TlTbS2 (R-3m, rhombohedral), (10-14) facet, top layer S, then TlTb by r2SCAN+rVV10 => surface energy 0.57 J m-2
CaMg6Ga6 (Immm) by r2SCAN => electric field gradient (EFG) Vzz at calcium nuclei -0.63 ×10²¹ V/m², EFG asymmetry parameter η at the Ca site 0.63, absolute value of the nuclear quadrupole coupling constant of calcium 0.622 MHz, highest zero-field quadrupole resonance frequency of the Ca nuclei 0.128 MHz
BaCaAg3 (Cmcm, orthorhombic) by r2SCAN => bulk resistivity times mean free path along the axis where the product is largest 26.5 ×10⁻¹⁶ Ω m²
YRu (P6_3/mmc, hexagonal) by r2SCAN => bulk resistivity times mean free path along the axis where the product is largest 41.4 ×10⁻¹⁶ Ω m²
CaLaAu3 (Cmcm, orthorhombic) by r2SCAN => calcium 3d density of states at the Fermi energy per eV per calcium atom 0.49, lanthanum 5d density of states at the Fermi energy per eV per lanthanum atom 1.27, lanthanum 4f density of states at the Fermi energy per eV per lanthanum atom 0.15, gold 5d density of states at the Fermi energy per eV per gold atom 0.054
Ca4PtZn3 (Pmm2, orthorhombic) by PBEsol+SOC => Drude plasma frequency in the a direction 3.7 eV, b-axis plasma energy 4.6 eV, plasma frequency ωp along c 2.7 eV
Ni3Pt3Ga2 (Pmmm, orthorhombic) by r2SCAN => electronic DOS at the Fermi energy 0.45 per eV per atom
In3GaAl3As7 (Imm2, orthorhombic), V(As) (q = 0) (site 3 of 7), simulation box of 28 atoms by PBEsol => mean outward relaxation of the nearest neighbours around the defect -0.185 angstrom, largest displacement of a host atom 0.756 angstrom
CaAu9Bi2 (R-3m) by r2SCAN => absolute value of the nuclear quadrupole coupling constant of bismuth 52.1 MHz, highest zero-field quadrupole resonance frequency of the Bi nuclei 8.68 MHz
α-indium(III) iodate, 600 K by r2SCAN => a-axis phonon thermal conductivity κph 0.75 W/m-K, lattice thermal conductivity along the b axis 0.75 W/m-K, κ_lat (c axis) 0.65 W/m-K
monoclinic Nb2O5(001)/2H-AgAlO2(11-20) junction by r2SCAN+rVV10 with HSE06 band edges => VBO (Nb2O5 − AgAlO2) -1.20 eV, CBO (Nb2O5 − AgAlO2) 0.0283 eV
V6RhGa (Pm-3, cubic) by r2SCAN => ρ(300 K) 97.0 μΩ-cm